DFT results

| Compound | Symmetry | Case | Theory | Remark | Result |
|---|---|---|---|---|---|
| Sr2YFeO5 | Cmc21 | at 600 K | r2SCAN+U | - | median speed (heat carriers along the best direction) 2.1 km/s; median lifetime (heat carriers along the best direction) 1.7 ps |
| tetragonal NbFe4Al3 | P4/mmm | - | r²SCAN | - | largest spin moment within a sphere 2.00 μB; best other order less best altermagnet -34 meV per magnetic atom |
| rhombohedral Sm2Fe15Al2N3 | R-3m | - | r²SCAN | - | density 7.32 g/cm³; energy above competing phases 184 meV/atom; states at Fermi level 0.41 per eV per atom |
| monoclinic Ca2CuRuO6 | C2 | - | r2SCAN+U | - | states at the Fermi level 0.076 per eV per atom |
| tetragonal V3Fe2 | P4/mmm | - | GGA-PBEsol | - | density 7.542 g/cm³; mean distance to the nearest neighbour 2.467 Å; lattice constant a 2.864 Å; lattice constant c 14.20 Å; mean distance from the Fe site to its 8 nearest neighbours 2.467 Å |
| tetragonal Ba2Pt4Ga3Sb | P-4m2 | - | r²SCAN | - | resistivity times mean free path along worst axis 56.2 ×10⁻¹⁶ Ω m² |
| monoclinic AsOF | Cc | Si_{As}, 1 in 12 | rVV10 | doubtful: differences from other cells or methods may come from unequal k-meshes, smearings or other settings | largest spin moment on one atom 0.149 μB |
| monoclinic LiAgBr3 | Cc | - | r2SCAN+rVV10 | - | wavelength (dip in reflectance) 400 nm; reflectance (dip in reflectance) 3 % |
| tetragonal Y2AgIn | P4/mmm | - | r²SCAN | - | states at the Fermi level 0.63 per eV per atom |
| trigonal MgBeZnTe3 | P3m1 | - | GGA-PBEsol | - | mean electron mass 0.14 electron masses |
| rhombohedral RbNa2BiI6 | R3 | - | r2SCAN+rVV10 | - | quadrupole coupling size (Bi) 14.9 MHz; highest NQR line (Bi) 2.49 MHz |
| ZrSeS | P3m1 | at 300 K | r2SCAN+rVV10 | - | median speed (heat carriers along the best direction) 2.5 km/s; median lifetime (heat carriers along the best direction) 16 ps |
| tetragonal Li2PtCl4 | P4/mmm | - | r2SCAN + SOC | - | r2SCAN gap with the coupling 1.15 eV |
| orthorhombic TaMoIrPt | Pmmm | - | HSE | - | density of states within about 0.2 eV of the Fermi level 0.332 states/eV per atom; mean Fermi velocity 8.323 10⁵ m/s |
| AcMg4In2 | R-3m | - | r²SCAN | - | states at Fermi level with spin-orbit coupling 0.34 per eV per atom |
| HfZr4C4 | P-1 | - | r²SCAN | - | energy above competing phases -1 meV/atom |
| monoclinic ordered In0.5Ga0.5Se0.875Te0.125 | Pm | Pb_{In} (site 1 of 4), 12.5% Pb | MS-PBEl | doubtful | net spin moment of the cell 0.185 μB; largest spin moment on one atom 0.032 μB |
| La6IrO12 | R-3 | +2.4% uniaxial strain along [0001] | MACE-MPA-0+D3(BJ) (machine-learned potential) | without LO-TO splitting | top optical phonon 579 cm⁻¹ |
| Y2RhPt | Pmc21 | - | r²SCAN | - | mean Bader basin volume (Y) 15.3 Å³; mean Bader basin volume (Rh) 26.8 Å³; mean Bader basin volume (Pt) 28.8 Å³ |
| monoclinic RbCe2Br6 | C2/c | - | r2SCAN+U | - | energy above hull 29 meV/atom; density 3.83 g/cm³ |
| cubic HfAgAuIn | F-43m | Mössbauer signal from 197Au nuclei | r²SCAN | - | quadrupole splitting (Au) 0.00 mm/s |
| orthorhombic strontium pyroborate | Immm | - | r²SCAN | - | electron density of states mass 0.58 m_e; effective density of conduction states at 300 K 1.1e+19 per cm³; distance to the next conduction band 1.57 eV; hole mass 1.8 m_e; hole density of states mass 2.4 m_e; effective density of valence states at 300 K 9.6e+19 per cm³ |
| cubic Y4RuCd | F-43m | - | r²SCAN | - | rms displacement along one axis at 0 K (Y) 0.044 Å; rms displacement along one axis at 0 K (Ru) 0.046 Å; rms displacement along one axis at 0 K (Cd) 0.043 Å |
| tetragonal Sc5GaAl2 | I4/mcm | - | r²SCAN | - | electrons per atom (filled shells, Sc 3d) 1.8; band centre from the Fermi level (filled shells, Sc 3d) -1.18 eV; electrons per atom (filled shells, Ga 4s) 1.3; band centre from the Fermi level (filled shells, Ga 4s) -6.15 eV; electrons per atom (filled shells, Ga 4p) 2.8; band centre from the Fermi level (filled shells, Ga 4p) -1.64 eV |
| phi-AgIn2 | I4/mcm | - | r2SCAN+D3(BJ) | - | density of states within about 0.4 eV of the Fermi level 0.356 states/eV per atom |
| tetragonal Hf2V2Rh | I4/mmm | - | r²SCAN | - | elastic constant (C11) 205 GPa; elastic constant (C12) 98.5 GPa; elastic constant (C13) 98.2 GPa; elastic constant (C33) 255 GPa; elastic constant (C44) 56.7 GPa; elastic constant (C66) 66.4 GPa |
| body-centered cubic W (100)/rhombohedral GeTe (11-20) junction | - | - | r2SCAN+rVV10 | this method failed a lab check: work of separation | work of separation 3.28 J/m² |
| C6H4BO2Br | C2/c | - | HSE | - | calculated least direct gap 4.62 eV; calculated band gap with spin-orbit coupling 4.55 eV |
| monoclinic BaFe2Cl8 | C2/c | - | HSE | - | calculated least direct gap 3.70 eV |
| trigonal vanadium(II) fluoride | P-3m1 | - | r2SCAN+U+rVV10 | - | barrier to sliding 4.87 meV/Å² |
| rhombohedral In6GaP4As3 | R3m | - | GGA-PBEsol | - | lowest optical phonon at the zone centre (negative if imaginary) 27.57 cm⁻¹ |
| orthorhombic Sc4ZnSnO | Cmcm | Mössbauer signal from 119Sn nuclei | r²SCAN | - | isomer shift against CaSnO3 or SnO2 (Sn) 1.75 mm/s; quadrupole splitting (Sn) 0.35 mm/s; field gradient Vzz (Sn) -4.25 ×10²¹ V/m²; field gradient's asymmetry (Sn) 0.04 |